Crystal, Symmetry, Case, experiment, Functional, Remark, Result
wurtzite GaN, -, B–C defect pair (B_Ga–C_N), -, HSE06 hybrid DFT, -, pairing energy (positive if bound) for (B_Ga–C_N)⁰ formed from B_Ga⁰ + C_N⁰ 0.46 eV
LuOPZn, R-3m, under uniaxial strain of -1.6% in the [1-100] direction, -, r2SCAN meta-GGA, -, computed minimum direct band gap 1.263 eV
CaN2Zr, R-3m, -, -, "RPA on RPBE's orbitals, for r²SCAN's lowest face", -, E_surf (RPA) 1.19 J/m2
Nb on Si(111), -, -, "Nb on Si: Schottky barrier for electrons 0.6 eV (1e+15 carriers per cm³, n-type, no sputter cleaning before Nb deposition), Schottky barrier for holes 0.41 eV (p-type Si)", r²SCAN with HSE06 band edges, -, φBn 0.41 eV; φBp 0.70 eV
Ag8AlZn2, C2/m, -, -, r2SCAN meta-GGA, -, n(Ag 4d) per atom summed over filled states 9.8; occupied Ag 4d band center relative to the Fermi level -5.14 eV; n(Zn 3d) per atom summed over filled states 10; occupied Zn 3d band center relative to the Fermi level -7.73 eV; n(Al 3p) per atom summed over filled states 2.7; occupied Al 3p band center relative to the Fermi level -3.46 eV
BN, -, "vanadium interstitial migration, zinc-blende, 2+ charge state, unpaired electrons: 3", -, HSE06 hybrid DFT, "If the spin changes on the way, to 1 unpaired electrons, the barrier in r2SCAN could be as low as 1.42 eV; If the spin changes on the way, to 1 unpaired electrons, the barrier in HSE06 could be as low as 1.44 eV; this method missed its lab check", three-dimensional diffusion barrier 2.03 eV
Nb0.5Ni0.5B, Cmcm, random alloy, -, r2SCAN meta-GGA, "The cell didn't keep the structure that is given, since its atoms lie 0.28 Å (rms) from their sites, so its values are those of a distorted form", E_mix 168.5 meV per atom; solid-solution interaction parameter W 1.348 eV per shared site; ρ 7.21 g/cm^3; excess volume relative to Vegard's law 4.4 %
HIn2Pt6, Fm-3m, -, -, r2SCAN meta-GGA, -, CIE 1976 lightness 87; CIELAB a* -2; b* 8; C*ab 8
Hg4Ir4O13, F-43m, "neutral O vacancy, O-rich", -, r2SCAN meta-GGA, -, E_form -0.1 eV
Bi3B5O12, Pnma, "Ce on Bi's site, site 8d at 0.01 0.51 0.6", -, r²SCAN+rVV10 with HSE06 band edges, -, (+/0) charge transition level above the VBM 2.08 eV; (+/0) charge transition level below the CBM 2.62 eV; (0/-) charge transition level above the VBM 4.20 eV; (0/-) charge transition level below the CBM 0.50 eV
La3ScO6, Amm2, "N substituting for O (next to 2 Sc), 1 in 18", -, DFT (PBEsol), -, net magnetic moment of the simulation cell (spin only) 1 μB; largest atomic spin magnetic moment 0.610 μB
O5PRbTe, P-1, -, -, r2SCAN meta-GGA, -, E_hull 0.0 meV per atom; E_coh 4.52 eV/atom; ρ 3.99 g/cm^3; DFT+SOC formation energy -1.935 eV/atom
C15H10BrClO3S, P-1, -, -, r²SCAN+rVV10, -, density of states effective mass for electrons 7.8 mₑ; NC (300 K) 5.4e+20 cm^-3; energy difference between the first and second conduction bands 0.01 eV; hole effective mass mh* 5.5 mₑ; valence-band density-of-states effective mass 5.5 mₑ; Nv at 300 K 3.2e+20 cm^-3
Ba5Sb3, P63/mcm, -, -, r²SCAN+rVV10, -, pressure coefficient of the highest-frequency mode 5.1 cm-1/GPa; Grüneisen parameter γi of the highest-wavenumber mode 1.10; minimum Grüneisen coefficient of vibrational modes with wavenumbers of at least 50 cm-1 -0.3; bulk modulus B 27 GPa
AlInO6Sr3, R-3c, -, -, r2SCAN meta-GGA, -, computed band gap 3.6 eV
Ag3Sb/GaN(000-1) contact, -, -, -, r2SCAN meta-GGA, -, interfacial energy 1.45 J/m2
HfNbIn2, P4/mmm, -, -, r2SCAN meta-GGA, -, shear modulus 55.1 GPa; Young's modulus of elasticity 144 GPa; Poisson ratio (ν) 0.30; ρ 10.2 g/cm^3; hydrostatic bulk modulus 121 GPa; universal elastic anisotropy index 2.5
BaMgPd2Zn2, P-3m1, -, -, r2SCAN meta-GGA, -, shear modulus 22.0 GPa; Young's modulus of elasticity 58.8 GPa; Poisson ratio (ν) 0.34; ρ 6.51 g/cm^3; hydrostatic bulk modulus 58.8 GPa; universal elastic anisotropy index 0.37
amorphous HfAlZrOx (Hf:Al:Zr = 57:31:12), -, -, -, r²SCAN with HSE06's shift, a learned potential made the glass, computed Tauc gap energy ET 5.410 eV; optical constant n at 633 nm 2.012
Ag2In2Te3S, C2, "Sn on In's site, in the growth that favours it most", -, r²SCAN+rVV10 with HSE06 band edges, -, "defect formation energy ΔHD,q (q = +1, EF = EV) -0.07 eV; defect formation energy ΔHD,q (q = 0, EF = EV) 0.82 eV; defect formation energy ΔHD,q (q = -1, EF = EV) 1.85 eV"
SeTeZr, C2/m, -, -, r²SCAN+rVV10, -, real part ε1 of the complex permittivity for 633 nm light -0.87; ε″(633 nm) 16
Al4As2PSb, P-4m2, -, -, WC, doubtful, directional harmonic mean hole mass ⟨1/mh*⟩⁻¹ 0.252 mₑ
Sr4CeHfO8, P2/m, -, -, r2SCAN meta-GGA, -, ΔHf -3.4 eV/atom
CeSi2, I41/amd, -, -, MS-B86bl, doubtful: the result may have an error that comes from the set-up or the analysis, "near-Fermi-level density of states (DOS, window half-width ≈ 0.4 eV) 1.648 states/eV per atom"
As4MgNa2Rb2Zn3, Fmm2, pressurized to 1.5 GPa, -, HSE06 hybrid DFT, -, first-shell Na bond distance (max.) 3.180 Å; ΔV/V0 -5.513 %
BaF6SrV, P-31c, "(10-10) surface, outermost layer Sr (out of SrVF2), subsurface 2 F, VF2 (out of SrVF2) and 2 F, from the bulk band edges", -, HSE06 hybrid DFT, -, surface electron affinity -0.2 eV
BeF4K2, I-42m, -, -, DFT (PBEsol), -, ΔHf -2.9 eV/atom
ZrNbGe2Sb2, P4mm, -, -, r2SCAN meta-GGA, -, ΔHf -0.5 eV/atom
Cs2O12ScTe3, R-3m, -, -, HSE06 hybrid DFT, -, computed band gap in one spin channel 3.79 eV
double perovskite HoO6RuSr2, -, -, -, r2SCAN meta-GGA, -, ΔHf -2.8 eV/atom
SOCl2, P21/m, -, -, DD-RSH-CAM, -, computed minimum direct band gap 6.862 eV
AlSi2Yb2, P4/mbm, -, -, r2SCAN meta-GGA, -, wavelength of the reflectance dip 580 nm; dip reflectivity R_dip 42 %